VTi2O6 (P42/m); r2SCANh; cell volume 368.6 Å³; number of formula units Z 4; volume per atom 10.24 Å³
BiSb (P2/m); PET-OMat-S (machine-learned potential); cell volume 415.5 Å³; number of formula units Z 6